Crystal	Space group	Functional	Maximum polar-mode LO frequency ω$_{LO}$ [cm⁻¹]
FePO$_{4}$·H$_{2}$O	C2/c	r²SCAN+U and HSE06	2978
Zn2OSe	I-42d	r2SCAN meta-GGA	497
Ba$_{3}$Fe$_{2}$RhO$_{9}$	P$\bar{3}$m1	r²SCAN+U and HSE06	713
RhSi$_{3}$P$_{3}$	P2$_{1}$	r2SCAN meta-GGA	523
Fe5Si3O12	Cc	r²SCAN+U and HSE06	1013
2H beta-copper thiocyanate	-	r2SCAN meta-GGA	2206
RbCeS$_{2}$	R$\bar{3}$m	r²SCAN+rVV10 and HSE06	290
β-LiAsSe$_{2}$	-	r2SCAN meta-GGA	300
Sn$_{3}$GeO$_{8}$	Immm	r2SCAN meta-GGA	790
BaEu$_{2}$PtO$_{5}$	P$\bar{4}$b2	PBEsol+U	692
FeV$_{2}$Se$_{4}$	Cm	r²SCAN+U and HSE06	284
FeOCl-type titanium nitride bromide	-	r²SCAN and r²SCAN+rVV10	735
C4H6CoO6	P21/c	r²SCAN+U+rVV10 and HSE06	3260
Ba$_{2}$GeAs$_{2}$	P2$_{1}$/c	r²SCAN and r²SCAN+rVV10	284
Li$_{8}$TaO$_{6}$	P$\bar{1}$	r²SCAN and HSE06	793
K$_{2}$Sn$_{2}$S$_{5}$	C2/c	r²SCAN and r²SCAN+rVV10	364